Computed values

Calculations on ZnPdScSi2 (space group I-4m2) with r²SCAN yield a magnetic moment per formula unit of 0.00 μB.